Calculated properties

| Crystal | Symmetry | System | Method | Result |
|---|---|---|---|---|
| orthorhombic NdMnO3 | - | at 600 K | r2SCAN+U | phonon thermal conductivity along the a axis 2.9 W/m·K; lattice thermal conductivity κl in the b direction 4.2 W/m·K; LTC along the c-axis 3.2 W/m·K |
| BaYbSi4N7 | #186 | at 600 K | r2SCAN meta-GGA | phonon thermal conductivity along the a axis 5.5 W/m·K; lattice thermal conductivity κl in the b direction 5.5 W/m·K; LTC along the c-axis 6.2 W/m·K |
| CoSi3P3 | P21 | at 300 K | r2SCAN meta-GGA | phonon thermal conductivity along the a axis 33 W/m·K; lattice thermal conductivity κl in the b direction 33 W/m·K; LTC along the c-axis 28 W/m·K |
| TaSbO5 | #15 | at 300 K | r2SCAN meta-GGA | κph 5.2 W/m·K; isotopically pure lattice thermal conductivity 5.2 W/m·K; lattice contribution to the thermal conductivity with 100 nm grains 4.2 W/m·K; lattice thermal diffusivity (D_lat) 2.1 mm²/s; isochoric heat capacity per unit volume 2.49 MJ/(m³ K); anharmonic linewidth/frequency (heat-capacity-weighted, %) 5.4 |
| MgCoCr4O8 | #216 | at 600 K | r2SCAN+U | κph 20 W/m·K; isotopically pure lattice thermal conductivity 21 W/m·K; lattice contribution to the thermal conductivity with 100 nm grains 10 W/m·K; lattice thermal diffusivity (D_lat) 5.6 mm²/s; isochoric heat capacity per unit volume 3.64 MJ/(m³ K); anharmonic linewidth/frequency (heat-capacity-weighted, %) 1.1 |
| K4GeO4 | P-1 | at 300 K | r2SCAN meta-GGA | phonon thermal conductivity along the a axis 1.2 W/m·K; lattice thermal conductivity κl in the b direction 1.0 W/m·K; LTC along the c-axis 1.1 W/m·K |
| AlSiAsS | P3m1 | at 600 K | r2SCAN+rVV10 | κph 14 W/m·K; isotopically pure lattice thermal conductivity 14 W/m·K; lattice contribution to the thermal conductivity with 100 nm grains 7.8 W/m·K; lattice thermal diffusivity (D_lat) 8.1 mm²/s; isochoric heat capacity per unit volume 1.76 MJ/(m³ K); anharmonic linewidth/frequency (heat-capacity-weighted, %) 1.3 |
| AgCrHfS4 | Imma | at 300 K | r2SCAN meta-GGA | phonon thermal conductivity along the a axis 3.7 W/m·K; lattice thermal conductivity κl in the b direction 3.4 W/m·K; LTC along the c-axis 2.4 W/m·K |
| K5AuO2Te | P4/mmm | at 300 K | r2SCAN+rVV10 | κph 1.8 W/m·K; isotopically pure lattice thermal conductivity 1.9 W/m·K; lattice contribution to the thermal conductivity with 100 nm grains 1.4 W/m·K; lattice thermal diffusivity (D_lat) 1.4 mm²/s; isochoric heat capacity per unit volume 1.33 MJ/(m³ K); anharmonic linewidth/frequency (heat-capacity-weighted, %) 3.0 |
| CrGeSe3 | #148 | at 600 K | r2SCAN+rVV10 | κph 6.5 W/m·K; isotopically pure lattice thermal conductivity 6.6 W/m·K; lattice contribution to the thermal conductivity with 100 nm grains 3.8 W/m·K; lattice thermal diffusivity (D_lat) 3.6 mm²/s; isochoric heat capacity per unit volume 1.81 MJ/(m³ K); anharmonic linewidth/frequency (heat-capacity-weighted, %) 1.8 |
| CuIn3Sb2Te2 | #115 | at 600 K | r2SCAN+rVV10 | κph 2.9 W/m·K; isotopically pure lattice thermal conductivity 2.9 W/m·K; lattice contribution to the thermal conductivity with 100 nm grains 1.8 W/m·K; lattice thermal diffusivity (D_lat) 2.3 mm²/s; isochoric heat capacity per unit volume 1.27 MJ/(m³ K); anharmonic linewidth/frequency (heat-capacity-weighted, %) 3.7 |
| MgNi2IrO6 | #146 | at 300 K | r2SCAN+U | phonon thermal conductivity along the a axis 11 W/m·K; lattice thermal conductivity κl in the b direction 11 W/m·K; LTC along the c-axis 11 W/m·K |
| CaGd2O4 | Pnma | at 300 K | r2SCAN meta-GGA | phonon thermal conductivity along the a axis 1.8 W/m·K; lattice thermal conductivity κl in the b direction 3.8 W/m·K; LTC along the c-axis 1.6 W/m·K |
| CuFeSe2 | #111 | at 300 K | r2SCAN meta-GGA | κph 3.1 W/m·K; isotopically pure lattice thermal conductivity 3.1 W/m·K; lattice contribution to the thermal conductivity with 100 nm grains 1.7 W/m·K; lattice thermal diffusivity (D_lat) 1.7 mm²/s; isochoric heat capacity per unit volume 1.88 MJ/(m³ K); anharmonic linewidth/frequency (heat-capacity-weighted, %) 2.9 |
| Ba2FeSbS5 | Pnma | at 300 K | r2SCAN+rVV10 | κph 1.6 W/m·K; isotopically pure lattice thermal conductivity 1.6 W/m·K; lattice contribution to the thermal conductivity with 100 nm grains 1.1 W/m·K; lattice thermal diffusivity (D_lat) 1.1 mm²/s; isochoric heat capacity per unit volume 1.45 MJ/(m³ K); anharmonic linewidth/frequency (heat-capacity-weighted, %) 2.5 |
| BaYCuTe2Se | #63 | at 300 K | r2SCAN+rVV10 | phonon thermal conductivity along the a axis 2.2 W/m·K; lattice thermal conductivity κl in the b direction 1.5 W/m·K; LTC along the c-axis 2.1 W/m·K |
| Y3AuS6 | #2 | at 600 K | r2SCAN meta-GGA | κph 1.9 W/m·K; isotopically pure lattice thermal conductivity 1.9 W/m·K; lattice contribution to the thermal conductivity with 100 nm grains 1.4 W/m·K; lattice thermal diffusivity (D_lat) 1.1 mm²/s; isochoric heat capacity per unit volume 1.75 MJ/(m³ K); anharmonic linewidth/frequency (heat-capacity-weighted, %) 4.7 |
| MgPSe2S | #12 | at 300 K | r2SCAN+rVV10 | κph 5.5 W/m·K; isotopically pure lattice thermal conductivity 5.6 W/m·K; lattice contribution to the thermal conductivity with 100 nm grains 3.1 W/m·K; lattice thermal diffusivity (D_lat) 3.5 mm²/s; isochoric heat capacity per unit volume 1.59 MJ/(m³ K); anharmonic linewidth/frequency (heat-capacity-weighted, %) 1.7 |
| CdInAsS | #160 | at 300 K | r2SCAN+rVV10 | κph 13 W/m·K; isotopically pure lattice thermal conductivity 13 W/m·K; lattice contribution to the thermal conductivity with 100 nm grains 5.4 W/m·K; lattice thermal diffusivity (D_lat) 8.9 mm²/s; isochoric heat capacity per unit volume 1.46 MJ/(m³ K); anharmonic linewidth/frequency (heat-capacity-weighted, %) 1.1 |
| Ag3NbSe2S2 | #35 | at 300 K | r2SCAN+rVV10 | κph 1.7 W/m·K; isotopically pure lattice thermal conductivity 1.7 W/m·K; lattice contribution to the thermal conductivity with 100 nm grains 1.0 W/m·K; lattice thermal diffusivity (D_lat) 1.2 mm²/s; isochoric heat capacity per unit volume 1.40 MJ/(m³ K); anharmonic linewidth/frequency (heat-capacity-weighted, %) 3.5 |
| RbV(SO4)2 | R-3 | at 300 K | r2SCAN+U | phonon thermal conductivity along the a axis 2.9 W/m·K; lattice thermal conductivity κl in the b direction 2.9 W/m·K; LTC along the c-axis 0.97 W/m·K |
| rhombohedral GdOF | - | at 300 K | r2SCAN meta-GGA | κph 6.8 W/m·K; isotopically pure lattice thermal conductivity 6.9 W/m·K; lattice contribution to the thermal conductivity with 100 nm grains 4.7 W/m·K; lattice thermal diffusivity (D_lat) 2.7 mm²/s; isochoric heat capacity per unit volume 2.54 MJ/(m³ K); anharmonic linewidth/frequency (heat-capacity-weighted, %) 2.6 |
| MgMnGa4Se8 | C2 | at 600 K | r2SCAN+rVV10 | κph 2.8 W/m·K; isotopically pure lattice thermal conductivity 2.8 W/m·K; lattice contribution to the thermal conductivity with 100 nm grains 1.9 W/m·K; lattice thermal diffusivity (D_lat) 1.7 mm²/s; isochoric heat capacity per unit volume 1.64 MJ/(m³ K); anharmonic linewidth/frequency (heat-capacity-weighted, %) 2.0 |
| FeTh2S5 | C2/c | at 300 K | r2SCAN meta-GGA | κph 1.9 W/m·K; isotopically pure lattice thermal conductivity 1.9 W/m·K; lattice contribution to the thermal conductivity with 100 nm grains 1.4 W/m·K; lattice thermal diffusivity (D_lat) 1.1 mm²/s; isochoric heat capacity per unit volume 1.78 MJ/(m³ K); anharmonic linewidth/frequency (heat-capacity-weighted, %) 3.0 |
| LaMnO4 | #14 | at 600 K | r2SCAN+U | κph 1.3 W/m·K; isotopically pure lattice thermal conductivity 1.3 W/m·K; lattice contribution to the thermal conductivity with 100 nm grains 1.3 W/m·K; lattice thermal diffusivity (D_lat) 0.48 mm²/s; isochoric heat capacity per unit volume 2.78 MJ/(m³ K); anharmonic linewidth/frequency (heat-capacity-weighted, %) 6.7 |
| LiVPO4 | #63 | at 300 K | r2SCAN+U | κph 15 W/m·K; isotopically pure lattice thermal conductivity 15 W/m·K; lattice contribution to the thermal conductivity with 100 nm grains 9.7 W/m·K; lattice thermal diffusivity (D_lat) 5.6 mm²/s; isochoric heat capacity per unit volume 2.73 MJ/(m³ K); anharmonic linewidth/frequency (heat-capacity-weighted, %) 2.0 |
| CaMnSn | P4/nmm | at 300 K | r2SCAN meta-GGA | phonon thermal conductivity along the a axis 5.0 W/m·K; lattice thermal conductivity κl in the b direction 5.0 W/m·K; LTC along the c-axis 3.4 W/m·K |
| K2ZrO3 | #62 | at 300 K | r2SCAN meta-GGA | κph 2.0 W/m·K; isotopically pure lattice thermal conductivity 2.0 W/m·K; lattice contribution to the thermal conductivity with 100 nm grains 1.8 W/m·K; lattice thermal diffusivity (D_lat) 1.0 mm²/s; isochoric heat capacity per unit volume 1.96 MJ/(m³ K); anharmonic linewidth/frequency (heat-capacity-weighted, %) 4.8 |
| Sr3Ge2O7 | I4/mmm | at 600 K | r2SCAN meta-GGA | κph 4.0 W/m·K; isotopically pure lattice thermal conductivity 4.0 W/m·K; lattice contribution to the thermal conductivity with 100 nm grains 3.3 W/m·K; lattice thermal diffusivity (D_lat) 1.2 mm²/s; isochoric heat capacity per unit volume 3.21 MJ/(m³ K); anharmonic linewidth/frequency (heat-capacity-weighted, %) 5.9 |
| BaCaSnSb2 | Cmc21 | at 300 K | r2SCAN+rVV10 | κph 0.75 W/m·K; isotopically pure lattice thermal conductivity 0.75 W/m·K; lattice contribution to the thermal conductivity with 100 nm grains 0.59 W/m·K; lattice thermal diffusivity (D_lat) 0.65 mm²/s; isochoric heat capacity per unit volume 1.16 MJ/(m³ K); anharmonic linewidth/frequency (heat-capacity-weighted, %) 4.3 |
| MnP4 | Cc | at 300 K | r2SCAN meta-GGA | phonon thermal conductivity along the a axis 50 W/m·K; lattice thermal conductivity κl in the b direction 42 W/m·K; LTC along the c-axis 39 W/m·K |
| BaMn2O(PO4)2 | #5 | at 300 K | r2SCAN+U | κph 2.7 W/m·K; isotopically pure lattice thermal conductivity 2.7 W/m·K; lattice contribution to the thermal conductivity with 100 nm grains 2.2 W/m·K; lattice thermal diffusivity (D_lat) 1.3 mm²/s; isochoric heat capacity per unit volume 2.12 MJ/(m³ K); anharmonic linewidth/frequency (heat-capacity-weighted, %) 2.3 |